Calculated properties

- HgZnS2 [Cm]: r2SCAN Pugh ratio (K/G) 2.91, longitudinal elastic wave velocity (vl) 4.02 km s⁻¹, S-wave velocity VS 1.95 km s⁻¹, Debye-averaged speed of sound 2.19 km s⁻¹, Debye temperature θD 231 K, κ_min 0.55 W m⁻¹ K⁻¹
- Ba2SrGa [P4/mmm]: r2SCAN (remark: metallic, and in good metals electrons carry most of the heat) Pugh ratio (K/G) 1.49, longitudinal elastic wave velocity (vl) 2.75 km s⁻¹, S-wave velocity VS 1.63 km s⁻¹, Debye-averaged speed of sound 1.81 km s⁻¹, Debye temperature θD 149 K, κ_min 0.26 W m⁻¹ K⁻¹
- SrCa2LaTe4 [P2/m]: r2SCAN+rVV10 (remark: metallic, and in good metals electrons carry most of the heat) Pugh ratio (K/G) 1.69, longitudinal elastic wave velocity (vl) 3.96 km s⁻¹, S-wave velocity VS 2.28 km s⁻¹, Debye-averaged speed of sound 2.53 km s⁻¹, Debye temperature θD 234 K, κ_min 0.46 W m⁻¹ K⁻¹
- La2PdGe [P21/m]: r2SCAN (remark: metallic, and in good metals electrons carry most of the heat) Pugh ratio (K/G) 2.71, longitudinal elastic wave velocity (vl) 3.70 km s⁻¹, S-wave velocity VS 1.84 km s⁻¹, Debye-averaged speed of sound 2.06 km s⁻¹, Debye temperature θD 205 K, κ_min 0.46 W m⁻¹ K⁻¹
- CrSnO(BO3) [Pnma]: r2SCAN+U Pugh ratio (K/G) 1.59, longitudinal elastic wave velocity (vl) 6.05 km s⁻¹, S-wave velocity VS 3.54 km s⁻¹, Debye-averaged speed of sound 3.93 km s⁻¹, Debye temperature θD 511 K, κ_min 1.4 W m⁻¹ K⁻¹
- Mg3Pd2Au3 [Pmmm]: r2SCAN (remark: metallic, and in good metals electrons carry most of the heat) Pugh ratio (K/G) 2.95, longitudinal elastic wave velocity (vl) 3.91 km s⁻¹, S-wave velocity VS 1.89 km s⁻¹, Debye-averaged speed of sound 2.13 km s⁻¹, Debye temperature θD 249 K, κ_min 0.66 W m⁻¹ K⁻¹
- Zr5CuIn3 [P-62m]: r2SCAN (remark: metallic, and in good metals electrons carry most of the heat) Pugh ratio (K/G) 2.09, longitudinal elastic wave velocity (vl) 4.82 km s⁻¹, S-wave velocity VS 2.61 km s⁻¹, Debye-averaged speed of sound 2.91 km s⁻¹, Debye temperature θD 312 K, κ_min 0.72 W m⁻¹ K⁻¹
- C14H22Cl4N4 [P-1]: r2SCAN+rVV10 Pugh ratio (K/G) 3.04, longitudinal elastic wave velocity (vl) 4.01 km s⁻¹, S-wave velocity VS 1.92 km s⁻¹, Debye-averaged speed of sound 2.16 km s⁻¹, Debye temperature θD 298 K, κ_min 0.94 W m⁻¹ K⁻¹
- thortveitite-type scandium pyrogermanate: r2SCAN Pugh ratio (K/G) 2.56, longitudinal elastic wave velocity (vl) 7.49 km s⁻¹, S-wave velocity VS 3.80 km s⁻¹, Debye-averaged speed of sound 4.26 km s⁻¹, Debye temperature θD 546 K, κ_min 1.6 W m⁻¹ K⁻¹